Zr3TaPt2Ge4 (Cm) by SevenNet-0 (machine-learned potential) => cell volume V (20 atoms) 361.4 Å³
In2AlAs2Sb (Imm2) by PET-OMAD-S (machine-learned potential) => cell volume V 340.7 Å³, number of formula units Z 2
KMg4SbBi2 (P4/mmm) by PBEsol+D3(BJ) => cell volume V 231.3 Å³, number of atoms in the cell 8
Mg8Ir2Sn (Immm) by r2SCAN => cell volume V 418.9 Å³, number of atoms in the cell 22
Pd4SnBi (F-43m) by rev-vdW-DF2 => cell volume V 444.2 Å³, number of atoms in the cell 24, volume per atom 18.51 Å³
alpha-LiGaO2 (R-3m) by PBEsol => cell volume V (hexagonal axes) 106.0 Å³, number of formula units Z 3
CaF2 (Fm-3m) by PW91 => cell volume V 166.3 Å³, number of formula units Z 4
KZr2CO2 (P-3m1) by r2SCAN => cell volume V (6 atoms) 83.34 Å³
Sn4As2Se (P4/nmm) by r²SCAN+rVV10 => cell volume V (Z = 2) 355.2 Å³, volume per atom 25.37 Å³
Be2ZnF6 (C222) by PBEsol => cell volume V 270.8 Å³, number of formula units Z 2
WFe14Si (Cmmm) by r2SCAN => cell volume V (32 atoms) 379.2 Å³
V4Mo3Ru (Pmmm) by r2SCAN => cell volume V (8 atoms) 112.3 Å³, volume per atom 14.04 Å³
CsInSe (Cmcm) by r2SCAN => cell volume V 472.1 Å³, number of atoms in the cell 12, volume per atom 39.34 Å³
Zr3CuAl3Si2 (P-62m) by PET-MAD-S 1.6 (machine-learned potential) => cell volume V (Z = 1) 149.3 Å³
PrPdAl (P-62m) by r2SCAN => cell volume V (9 atoms) 193.5 Å³
Ir2AlSi (Fm-3m) by TM => cell volume V (Z = 4) 211.4 Å³, volume per atom 13.21 Å³
ordered Hg0.25Cd0.75Se0.75Te0.25 (P3m1) by HSE06 => cell volume V 244.7 Å³, number of atoms in the cell 8, volume per atom 30.59 Å³
K2BaFeO4 (I-4) by r²SCAN+U => cell volume V (16 atoms) 290.2 Å³
CsRbH2Br4 (I422) by PBEsol+D3 => cell volume V 504.0 Å³, number of formula units Z 2
Ti5VGa2 (P-4m2) by r2SCAN => cell volume V 127.2 Å³, number of atoms in the cell 8
K2Pb2O3 (I213) by r2SCAN => cell volume V 602.9 Å³, number of formula units Z 4, volume per atom 21.53 Å³
HgGeS (P21/m) by r²SCAN+rVV10 => cell volume V (6 atoms) 145.6 Å³, volume per atom 24.26 Å³
PtCuAl (P3m1) by PBEsol => cell volume V 41.51 Å³, number of atoms in the cell 3
Ca3MgSe4 (Pm-3m) by r2SCAN => cell volume V 199.6 Å³, number of formula units Z 1, volume per atom 24.96 Å³
Mg2OSe (I-42d) by r2SCAN => cell volume V (Z = 4) 281.6 Å³
SrAu2Al2 (I4/mmm) by PBEsol => cell volume V 210.3 Å³, number of formula units Z 2, volume per atom 21.03 Å³
MnPdTe4 (C2/m) by r2SCAN (remark: doubtful) => cell volume V (Z = 2) 315.4 Å³
ZnSnO2 (C2/m) by r²SCANh => cell volume V 486.7 Å³, number of formula units Z 8
K3Ca2VO6 (Fddd) by PBE+U => cell volume V (Z = 8) 1395 Å³
Ti2Co8CuNi (P-4m2) by EAM (force field) => cell volume V (12 atoms) 150.5 Å³
YCo2Au2As2 (Pm) by PBEsol => cell volume V (14 atoms) 228.9 Å³
Ca3W2N6 (I4/mmm) by r2SCAN => cell volume V (Z = 2) 296.9 Å³, volume per atom 13.50 Å³